Computed values

rhombohedral CaSc2HfS6 (space group #146); r2SCAN (remark: signs depend on the cell's orientation); d11 coefficient for second-harmonic generation 10.2 pm/V; d31 coefficient for second-harmonic generation 8.23 pm/V; d22 coefficient for second-harmonic generation 2.10 pm/V; d33 coefficient for second-harmonic generation 1.50 pm/V
triclinic RuSi4P4 (space group #1); r2SCAN (remark: signs depend on the cell's orientation); d31 coefficient for second-harmonic generation -4.18 pm/V; d23 coefficient for second-harmonic generation -3.41 pm/V; d12 coefficient for second-harmonic generation -2.61 pm/V; d16 coefficient for second-harmonic generation -2.38 pm/V
AsPO5 (space group P212121); r2SCAN (remark: signs depend on the cell's orientation); d14 coefficient for second-harmonic generation 0.28 pm/V
orthorhombic Ba2YAlS5 (space group #36); r2SCAN (remark: signs depend on the cell's orientation); d32 coefficient for second-harmonic generation 3.26 pm/V; d31 coefficient for second-harmonic generation -2.46 pm/V; d33 coefficient for second-harmonic generation 2.37 pm/V
triclinic SrAg2SiSe3S (space group #1); r2SCAN (remark: signs depend on the cell's orientation); d11 coefficient for second-harmonic generation 6.88 pm/V; d22 coefficient for second-harmonic generation 6.30 pm/V; d33 coefficient for second-harmonic generation -3.39 pm/V; d23 coefficient for second-harmonic generation -1.82 pm/V; d13 coefficient for second-harmonic generation -1.38 pm/V; d16 coefficient for second-harmonic generation 1.10 pm/V
orthorhombic Ba(OH)2·H2O (space group #26); r2SCAN (remark: signs depend on the cell's orientation); d32 coefficient for second-harmonic generation 0.76 pm/V; d33 coefficient for second-harmonic generation 0.36 pm/V; d31 coefficient for second-harmonic generation 0.27 pm/V
orthorhombic lithium aluminum selenide (LiAlSe2) (space group #33); r2SCAN (remark: signs depend on the cell's orientation); d33 coefficient for second-harmonic generation 5.58 pm/V; d31 coefficient for second-harmonic generation -3.54 pm/V; d32 coefficient for second-harmonic generation -3.20 pm/V
triclinic Bi4MgO8 (space group #1); r2SCAN (remark: signs depend on the cell's orientation); d22 coefficient for second-harmonic generation 27.5 pm/V; d33 coefficient for second-harmonic generation -22.1 pm/V; d11 coefficient for second-harmonic generation 16.9 pm/V; d32 coefficient for second-harmonic generation -11.9 pm/V; d16 coefficient for second-harmonic generation 8.97 pm/V; d31 coefficient for second-harmonic generation 5.12 pm/V
tetragonal Ag2MgGeS4 (space group #82); r2SCAN (remark: signs depend on the cell's orientation); d14 coefficient for second-harmonic generation 10.1 pm/V; d31 coefficient for second-harmonic generation -4.05 pm/V
trigonal SrAgRhF6 (space group #149); r2SCAN (remark: signs depend on the cell's orientation); d22 coefficient for second-harmonic generation 1.30 pm/V
tetragonal Zr2RuPdSb2 (space group #122); r2SCAN (remark: signs depend on the cell's orientation); d14 coefficient for second-harmonic generation 37.7 pm/V
tetragonal Ag2BeGeO4 (space group #82); r2SCAN (remark: signs depend on the cell's orientation); d14 coefficient for second-harmonic generation -13.5 pm/V; d31 coefficient for second-harmonic generation 3.17 pm/V
rhombohedral Sn3(PO4)F3 (space group #146); r2SCAN (remark: signs depend on the cell's orientation); d11 coefficient for second-harmonic generation -1.23 pm/V; d22 coefficient for second-harmonic generation 0.59 pm/V; d33 coefficient for second-harmonic generation -0.55 pm/V; d31 coefficient for second-harmonic generation 0.30 pm/V
monoclinic Ag2Al2Te3S (space group #5); r2SCAN (remark: signs depend on the cell's orientation); d23 coefficient for second-harmonic generation 22.5 pm/V; d14 coefficient for second-harmonic generation 19.9 pm/V; d16 coefficient for second-harmonic generation -14.7 pm/V; d22 coefficient for second-harmonic generation 6.89 pm/V
monoclinic HgZn2Te3 (space group #9); r2SCAN (remark: signs depend on the cell's orientation); d33 coefficient for second-harmonic generation 150 pm/V; d11 coefficient for second-harmonic generation -106 pm/V; d12 coefficient for second-harmonic generation 101 pm/V; d31 coefficient for second-harmonic generation -72.4 pm/V; d32 coefficient for second-harmonic generation -71.3 pm/V; d13 coefficient for second-harmonic generation 1.71 pm/V
rhombohedral ScIn2AlO6 (space group #146); r2SCAN (remark: signs depend on the cell's orientation); d11 coefficient for second-harmonic generation -1.85 pm/V; d22 coefficient for second-harmonic generation 0.83 pm/V; d31 coefficient for second-harmonic generation -0.52 pm/V; d33 coefficient for second-harmonic generation -0.14 pm/V
CdGeN2 (space group I-42d); r2SCAN (remark: signs depend on the cell's orientation); d14 coefficient for second-harmonic generation 2.04 pm/V
half-Heusler NbRuSb (space group #216); r2SCAN (remark: signs depend on the cell's orientation); d14 coefficient for second-harmonic generation 84.4 pm/V
monoclinic ZnAl2Se2S2 (space group #5); r2SCAN (remark: signs depend on the cell's orientation); d23 coefficient for second-harmonic generation -10.7 pm/V; d16 coefficient for second-harmonic generation 9.40 pm/V; d22 coefficient for second-harmonic generation 1.82 pm/V; d14 coefficient for second-harmonic generation 0.87 pm/V
half-Heusler ZrPtSn; r2SCAN (remark: signs depend on the cell's orientation); d14 coefficient for second-harmonic generation -53.2 pm/V
trigonal WMo2S6 (space group #156); r2SCAN (remark: signs depend on the cell's orientation); d22 coefficient for second-harmonic generation -6.35 pm/V; d31 coefficient for second-harmonic generation 0.78 pm/V; d33 coefficient for second-harmonic generation -0.05 pm/V
orthorhombic strontium magnesium fluoride (SrMgF4) (space group #36); r2SCAN (remark: signs depend on the cell's orientation); d33 coefficient for second-harmonic generation 0.06 pm/V; d31 coefficient for second-harmonic generation -0.02 pm/V; d32 coefficient for second-harmonic generation 0.01 pm/V
BiAs2S4 (space group P1); r2SCAN (remark: signs depend on the cell's orientation); d11 coefficient for second-harmonic generation -12.5 pm/V; d13 coefficient for second-harmonic generation 11.9 pm/V; d14 coefficient for second-harmonic generation 4.81 pm/V; d16 coefficient for second-harmonic generation 4.26 pm/V
tetragonal GaAlP2 (space group #115); r2SCAN (remark: signs depend on the cell's orientation); d31 coefficient for second-harmonic generation -28.3 pm/V
monoclinic CaMg2Al2N4 (space group #8); r2SCAN (remark: signs depend on the cell's orientation); d33 coefficient for second-harmonic generation 6.99 pm/V; d32 coefficient for second-harmonic generation -4.79 pm/V; d31 coefficient for second-harmonic generation 3.48 pm/V; d13 coefficient for second-harmonic generation -0.93 pm/V; d11 coefficient for second-harmonic generation -0.44 pm/V; d12 coefficient for second-harmonic generation 0.37 pm/V
orthorhombic SrNb6O16 (space group #38); r2SCAN (remark: signs depend on the cell's orientation); d31 coefficient for second-harmonic generation 2.14 pm/V; d32 coefficient for second-harmonic generation 0.97 pm/V; d33 coefficient for second-harmonic generation -0.29 pm/V